* Ca2HgP2 [I4/mmm]: PBEsol+D3 lowest optical phonon frequency at Γ (imaginary shown as negative) 50.10 cm⁻¹
* Cs₂NaWF₆ [Fm3̄m]: DFT-PBEsol lowest optical phonon frequency at Γ (imaginary shown as negative) 54.61 cm⁻¹
* Ta₃GaC₂ [P6₃/mmc]: PET-OMAD-S (machine-learned potential) lowest optical phonon frequency at Γ (imaginary shown as negative) 46.91 cm⁻¹
* La₃CoSn [Pm3̄m], +0.8% biaxial strain in the (111) plane: DFT-r2SCAN lowest optical phonon frequency at Γ (imaginary shown as negative) 59.42 cm⁻¹
* BiAsSe3 [R3m], at 2 GPa: MACE-MPA-0+D3(BJ) (machine-learned potential) lowest optical phonon frequency at Γ (imaginary shown as negative) 59.76 cm⁻¹
* AlCu [P6/mmm], -2.4% uniaxial strain along [1-100]: DFT-r2SCAN lowest optical phonon frequency at Γ (imaginary shown as negative) 72.07 cm⁻¹
* SrAl2O4 [Pnma]: SevenNet-0 (machine-learned potential) lowest optical phonon frequency at Γ (imaginary shown as negative) 95.94 cm⁻¹
* AlVO₄ (aluminium orthovanadate) [C2/m]: DFT-PBEsol lowest optical phonon frequency at Γ (imaginary shown as negative) 128.9 cm⁻¹, average high-frequency dielectric constant 5.148, isotropic average of the lattice thermal conductivity tensor at 300 K 13.19 W/m·K, average lattice thermal conductivity of the isotopically pure crystal at 300 K 13.20 W/m·K, n∞ (orientational average) 2.269
* Ti₂GaGe₃ [Amm2], +1.6% biaxial strain in the (001) plane: PET-OMAD-S (machine-learned potential) lowest optical phonon frequency at Γ (imaginary shown as negative) 92.41 cm⁻¹
* MgZnO2 [Pmmn]: DFT-PBEsol lowest optical phonon frequency at Γ (imaginary shown as negative) 132.2 cm⁻¹, isotropic average of the lattice thermal conductivity tensor at 300 K 11.83 W/m·K, average lattice thermal conductivity of the isotopically pure crystal at 300 K 12.01 W/m·K
* Ba₃MoO₆ [C2/m], -0.75% biaxial strain in the (001) plane: DFT-PBEsol lowest optical phonon frequency at Γ (imaginary shown as negative) 65.22 cm⁻¹, average high-frequency dielectric constant 4.961, n∞ (orientational average) 2.227
* Mg3ZnTe4 [P-43m], +3% biaxial strain in the (111) plane: DFT-PBEsol lowest optical phonon frequency at Γ (imaginary shown as negative) 54.38 cm⁻¹, average high-frequency dielectric constant 6.398, n∞ (orientational average) 2.529, refractive index difference ne − no -0.019
* Ti2NbSb [Ama2]: DFT-PBEsol lowest optical phonon frequency at Γ (imaginary shown as negative) 97.05 cm⁻¹
* SrHgSi [P6₃/mmc], +2.4% uniaxial strain along [0001], other dimensions held: PET-MAD-S 1.6 (machine-learned potential) lowest optical phonon frequency at Γ (imaginary shown as negative) 38.77 cm⁻¹
* Al₄CN₂O [I4̄2m], at 9 GPa: DFT-r2SCAN lowest optical phonon frequency at Γ (imaginary shown as negative) 321.4 cm⁻¹, isotropic average of the lattice thermal conductivity tensor at 300 K 137.8 W/m·K, 300 K lattice thermal conductivity (LTC) transverse to the c axis 139.2 W/m·K, κL,c(300 K) 135.0 W/m·K, average lattice thermal conductivity of the isotopically pure crystal at 300 K 138.0 W/m·K
* Mo₃Nb₃Pt₂ [R32]: DFT-PBEsol lowest optical phonon frequency at Γ (imaginary shown as negative) 76.93 cm⁻¹
* NbRhSn [F4̄3m]: DFT-HSE06 lowest optical phonon frequency at Γ (imaginary shown as negative) 192.7 cm⁻¹
* K₂TlCl₃ [Immm]: DFT-r2SCAN lowest optical phonon frequency at Γ (imaginary shown as negative) 45.72 cm⁻¹
* Cd₄TaNbN₆ [C2]: DFT-PBEsol lowest optical phonon frequency at Γ (imaginary shown as negative) 58.82 cm⁻¹
* In₃GaAl₃As₇ [R3m]: DFT-PBEsol lowest optical phonon frequency at Γ (imaginary shown as negative) 28.27 cm⁻¹, isotropic average of the lattice thermal conductivity tensor at 300 K 13.31 W/m·K, 300 K lattice thermal conductivity (LTC) transverse to the c axis 15.93 W/m·K, κL,c(300 K) 8.067 W/m·K, average lattice thermal conductivity of the isotopically pure crystal at 300 K 13.35 W/m·K
* Zr₃PdPt₂Zn₃In₃ [Imm2], at 20 GPa: PET-OMAD-S (machine-learned potential) lowest optical phonon frequency at Γ (imaginary shown as negative) 19.90 cm⁻¹
* Cr₂Pt₃ [I4/mmm]: DFT-PBEsol lowest optical phonon frequency at Γ (imaginary shown as negative) 72.36 cm⁻¹
* Zr₂N [I4₁/amd], +4.5% biaxial strain in the (001) plane: DFT-r2SCAN lowest optical phonon frequency at Γ (imaginary shown as negative) 159.4 cm⁻¹
* BaAuPb₃ [I4mm], on the lattice of BaAuIn3: PET-OMat-S (machine-learned potential) lowest optical phonon frequency at Γ (imaginary shown as negative) 20.82 cm⁻¹